Simulation summary

When PuB4O8 [C2/c] is calculated with r2SCAN shifted to the HSE06 gap, the refractive index n (λ → ∞) is 1.95, the clamped-ion dielectric permittivity ε(∞) is 3.80, the real refractive index (589 nm) is 2.01, the Δn(λ → ∞) is 0.078, the 589 nm birefringence is 0.103 and the Abbe coefficient is 16.

We ran r2SCAN shifted to the HSE06 gap on Ag2O [Cmcm] and found that its refractive index n (λ → ∞) is 2.78, its clamped-ion dielectric permittivity ε(∞) is 7.70, its real refractive index (589 nm) is 3.38, its Δn(λ → ∞) is 0.134, its 589 nm birefringence is 0.310 and its absorption threshold for vertical transitions at α = 1 μm⁻¹ is 2.01 eV. Experiment gives Ag2O (Pn-3m) a refractive index of 2.7.